DFT results

Q: What does r²SCAN give for MgCu₅Zn₂ in Immm?
A: The absorption cross section per particle volume (C_abs/V) for a small sphere immersed in water, 400 to 700 nm is 21 μm²/μm³ and the absorption cross section per particle volume (C_abs/V) for a small sphere immersed in water, 700 to 1350 nm is 2.4 μm²/μm³.

Q: What does r²SCAN give for CrNi₆Ga in P4/mmm?
A: The absorption cross section per particle volume (C_abs/V) for a small sphere immersed in water, 400 to 700 nm is 12 μm²/μm³ and the absorption cross section per particle volume (C_abs/V) for a small sphere immersed in water, 700 to 1350 nm is 2.8 μm²/μm³.

Q: What does r²SCAN give for Ba₂Au₇Ga in P4̄m2?
A: The absorption cross section per particle volume (C_abs/V) for a small sphere immersed in water, 400 to 700 nm is 26 μm²/μm³ and the absorption cross section per particle volume (C_abs/V) for a small sphere immersed in water, 700 to 1350 nm is 5.9 μm²/μm³.

Task: estimate the r²SCAN result for Mg2PdPt5 in Pbam.
Answer: absorption cross section per particle volume (C_abs/V) for a small sphere immersed in water, 400 to 700 nm 15 μm²/μm³ and absorption cross section per particle volume (C_abs/V) for a small sphere immersed in water, 700 to 1350 nm 3.8 μm²/μm³

Task: estimate the r²SCAN result for AlZr₄Se₈ in F4̄3m.
Answer: absorption cross section per particle volume (C_abs/V) for a small sphere immersed in water, 400 to 700 nm 11 μm²/μm³ and absorption cross section per particle volume (C_abs/V) for a small sphere immersed in water, 700 to 1350 nm 6.2 μm²/μm³

Q: What does r²SCAN give for Mg₈NiRh₂ in C2/m?
A: The absorption cross section per particle volume (C_abs/V) for a small sphere immersed in water, 400 to 700 nm is 18 μm²/μm³ and the absorption cross section per particle volume (C_abs/V) for a small sphere immersed in water, 700 to 1350 nm is 5.7 μm²/μm³.

Task: estimate the r2SCAN+rVV10 result for Ca₂LaCu₂Ge₂ in R3̄m.
Answer: absorption cross section per particle volume (C_abs/V) for a small sphere immersed in water, 400 to 700 nm 24 μm²/μm³ and absorption cross section per particle volume (C_abs/V) for a small sphere immersed in water, 700 to 1350 nm 8.5 μm²/μm³

Q: What does r²SCAN give for Pt₇InP₂ in I4/mmm?
A: The absorption cross section per particle volume (C_abs/V) for a small sphere immersed in water, 400 to 700 nm is 15 μm²/μm³ and the absorption cross section per particle volume (C_abs/V) for a small sphere immersed in water, 700 to 1350 nm is 3.8 μm²/μm³.

Task: estimate the r²SCAN result for La₃Pd₇Ga₄ in C2/m.
Answer: absorption cross section per particle volume (C_abs/V) for a small sphere immersed in water, 400 to 700 nm 17 μm²/μm³ and absorption cross section per particle volume (C_abs/V) for a small sphere immersed in water, 700 to 1350 nm 6.0 μm²/μm³

Q: What does r²SCAN give for CuGaAl₆ in P4/mmm?
A: The absorption cross section per particle volume (C_abs/V) for a small sphere immersed in water, 400 to 700 nm is 4.4 μm²/μm³ and the absorption cross section per particle volume (C_abs/V) for a small sphere immersed in water, 700 to 1350 nm is 1.1 μm²/μm³.

Q: What does r²SCAN give for HfTiN₂ in R3̄m?
A: The absorption cross section per particle volume (C_abs/V) for a small sphere immersed in water, 400 to 700 nm is 52 μm²/μm³ and the absorption cross section per particle volume (C_abs/V) for a small sphere immersed in water, 700 to 1350 nm is 1.8 μm²/μm³.

Task: estimate the r²SCAN result for Ca₂AuZnN in P2₁/m.
Answer: absorption cross section per particle volume (C_abs/V) for a small sphere immersed in water, 400 to 700 nm 24 μm²/μm³ and absorption cross section per particle volume (C_abs/V) for a small sphere immersed in water, 700 to 1350 nm 7.0 μm²/μm³

Task: estimate the r²SCAN result for La₄Pt₃Sn in Pmm2.
Answer: absorption cross section per particle volume (C_abs/V) for a small sphere immersed in water, 400 to 700 nm 17 μm²/μm³ and absorption cross section per particle volume (C_abs/V) for a small sphere immersed in water, 700 to 1350 nm 6.5 μm²/μm³

Task: estimate the r²SCAN result for La₂RhGa₂ in C2/m.
Answer: absorption cross section per particle volume (C_abs/V) for a small sphere immersed in water, 400 to 700 nm 18 μm²/μm³ and absorption cross section per particle volume (C_abs/V) for a small sphere immersed in water, 700 to 1350 nm 5.4 μm²/μm³

Task: estimate the r²SCAN result for BaLaAu₂ in P4/mmm.
Answer: absorption cross section per particle volume (C_abs/V) for a small sphere immersed in water, 400 to 700 nm 33 μm²/μm³ and absorption cross section per particle volume (C_abs/V) for a small sphere immersed in water, 700 to 1350 nm 8.6 μm²/μm³

Task: estimate the r²SCAN result for Ba₆Rh₂Au in C2/m.
Answer: absorption cross section per particle volume (C_abs/V) for a small sphere immersed in water, 400 to 700 nm 27 μm²/μm³ and absorption cross section per particle volume (C_abs/V) for a small sphere immersed in water, 700 to 1350 nm 10 μm²/μm³

Q: What does r²SCAN give for Fe₃Co₅ in Fmmm?
A: The absorption cross section per particle volume (C_abs/V) for a small sphere immersed in water, 400 to 700 nm is 14 μm²/μm³ and the absorption cross section per particle volume (C_abs/V) for a small sphere immersed in water, 700 to 1350 nm is 5.7 μm²/μm³.

Task: estimate the r2SCAN+rVV10 result for NbBi in Pmma.
Answer: absorption cross section per particle volume (C_abs/V) for a small sphere immersed in water, 400 to 700 nm 11 μm²/μm³ and absorption cross section per particle volume (C_abs/V) for a small sphere immersed in water, 700 to 1350 nm 4.0 μm²/μm³

Q: What does r²SCAN give for BaCu₂Zn in Pmmn?
A: The absorption cross section per particle volume (C_abs/V) for a small sphere immersed in water, 400 to 700 nm is 33 μm²/μm³ and the absorption cross section per particle volume (C_abs/V) for a small sphere immersed in water, 700 to 1350 nm is 4.5 μm²/μm³.

Q: What does r²SCAN give for Y₂Zn₅Ga₃ in P4̄m2?
A: The absorption cross section per particle volume (C_abs/V) for a small sphere immersed in water, 400 to 700 nm is 13 μm²/μm³ and the absorption cross section per particle volume (C_abs/V) for a small sphere immersed in water, 700 to 1350 nm is 5.2 μm²/μm³.

Q: What does r²SCAN give for Ba₂IrPtSn₄ in Amm2?
A: The absorption cross section per particle volume (C_abs/V) for a small sphere immersed in water, 400 to 700 nm is 17 μm²/μm³ and the absorption cross section per particle volume (C_abs/V) for a small sphere immersed in water, 700 to 1350 nm is 9.6 μm²/μm³.

Q: What does r²SCAN give for ScMg₃In in R3m?
A: The absorption cross section per particle volume (C_abs/V) for a small sphere immersed in water, 400 to 700 nm is 15 μm²/μm³ and the absorption cross section per particle volume (C_abs/V) for a small sphere immersed in water, 700 to 1350 nm is 4.3 μm²/μm³.

Q: What does r²SCAN give for Sr₂MgCu₆Zn in C2/m?
A: The absorption cross section per particle volume (C_abs/V) for a small sphere immersed in water, 400 to 700 nm is 30 μm²/μm³ and the absorption cross section per particle volume (C_abs/V) for a small sphere immersed in water, 700 to 1350 nm is 4.5 μm²/μm³.

Task: estimate the r²SCAN result for La₂IrPtZn₄ in Amm2.
Answer: absorption cross section per particle volume (C_abs/V) for a small sphere immersed in water, 400 to 700 nm 15 μm²/μm³ and absorption cross section per particle volume (C_abs/V) for a small sphere immersed in water, 700 to 1350 nm 6.0 μm²/μm³

Task: estimate the r²SCAN result for Fe₂Pt₃Cu₂ in Cmmm.
Answer: absorption cross section per particle volume (C_abs/V) for a small sphere immersed in water, 400 to 700 nm 13 μm²/μm³ and absorption cross section per particle volume (C_abs/V) for a small sphere immersed in water, 700 to 1350 nm 4.3 μm²/μm³

Q: What does r²SCAN give for Pd8AgBi2 in Immm?
A: The absorption cross section per particle volume (C_abs/V) for a small sphere immersed in water, 400 to 700 nm is 19 μm²/μm³ and the absorption cross section per particle volume (C_abs/V) for a small sphere immersed in water, 700 to 1350 nm is 4.1 μm²/μm³.

Task: estimate the r²SCAN result for MgRuIn₂ in Cmcm.
Answer: absorption cross section per particle volume (C_abs/V) for a small sphere immersed in water, 400 to 700 nm 14 μm²/μm³ and absorption cross section per particle volume (C_abs/V) for a small sphere immersed in water, 700 to 1350 nm 4.4 μm²/μm³

Q: What does r²SCAN give for Ti2PtIn in P4/mmm?
A: The absorption cross section per particle volume (C_abs/V) for a small sphere immersed in water, 400 to 700 nm is 17 μm²/μm³ and the absorption cross section per particle volume (C_abs/V) for a small sphere immersed in water, 700 to 1350 nm is 6.4 μm²/μm³.

Task: estimate the r²SCAN result for MgHf2Pd2 in P4/mbm.
Answer: absorption cross section per particle volume (C_abs/V) for a small sphere immersed in water, 400 to 700 nm 17 μm²/μm³ and absorption cross section per particle volume (C_abs/V) for a small sphere immersed in water, 700 to 1350 nm 5.7 μm²/μm³

Q: What does r²SCAN give for SrMg2Au4 in I4/mmm?
A: The absorption cross section per particle volume (C_abs/V) for a small sphere immersed in water, 400 to 700 nm is 18 μm²/μm³ and the absorption cross section per particle volume (C_abs/V) for a small sphere immersed in water, 700 to 1350 nm is 4.9 μm²/μm³.

Q: What does r²SCAN give for Pt₂AgB in Cmcm?
A: The absorption cross section per particle volume (C_abs/V) for a small sphere immersed in water, 400 to 700 nm is 16 μm²/μm³ and the absorption cross section per particle volume (C_abs/V) for a small sphere immersed in water, 700 to 1350 nm is 4.6 μm²/μm³.

Task: estimate the r²SCAN result for LaPtP in P6₃/mmc.
Answer: absorption cross section per particle volume (C_abs/V) for a small sphere immersed in water, 400 to 700 nm 12 μm²/μm³ and absorption cross section per particle volume (C_abs/V) for a small sphere immersed in water, 700 to 1350 nm 4.5 μm²/μm³